Simulation summary

According to r2SCAN, CaAg6Mg2Ge4O12 (C2/m) has a formation energy of -1.7 eV/atom.
At the r2SCAN level, NbCoRh (Ima2) shows a formation energy of -0.3 eV/atom.
According to r2SCAN, CeIrPtSi2 (P4/nmm) has a formation energy of -1.2 eV/atom.
At the r2SCAN level, NbPdSi (Pnma) shows a formation energy of -0.7 eV/atom.
At the r2SCAN level, LaAu12Al6 (R-3m) shows a formation energy of -0.4 eV/atom.
According to r2SCAN, ScPd6Zn5 (Cmmm) has a formation energy of -0.7 eV/atom.
According to r2SCAN, RbRuO3 (R-3m) has a formation energy of -1.3 eV/atom.
At the r2SCAN level, P-phase NaNbO3 (Pbcm) shows a formation energy of -2.7 eV/atom. Experiment gives NaNbO3 (Pbcm) a formation enthalpy of -1287 kJ/mol, or -2.668 eV/atom (orthorhombic, 298 K).
According to r2SCAN, La3FeGa3Ge2 (P-62m) has a formation energy of -0.6 eV/atom.
At the PBEsol level, Ba2Ca2Ag4As3P (Cm) shows a formation energy of -0.8 eV/atom.
According to r2SCAN+rVV10, Bi2CoTe5 (P-1) has a formation energy of -0.2 eV/atom.
At the r2SCAN level, LaNi4ZnGa2 (R-3m) shows a formation energy of -0.4 eV/atom.
At the r2SCAN level, Co2Ir (Immm) shows a formation energy of 0.1 eV/atom.
According to optB86b-vdW, Al5P3As2 (Cm) (remark: doubtful: it includes the strain energy of another functional's geometry) has a formation energy of -0.6 eV/atom.
At the revTPSS level, Al2SiS (I-42d) (remark: doubtful: it includes the strain energy of another functional's geometry) shows a formation energy of -0.3 eV/atom.
At the r2SCAN+U level, CrMoO4 (C2/c) shows a formation energy of -1.9 eV/atom.